First-principles data

- BaSr3Sn2O8 (space group Cm): PBEsol alloy formation enthalpy from the Cmce parent compounds Sr$_2$SnO$_4$ and Ba$_2$SnO$_4$ 9.371 meV atom⁻¹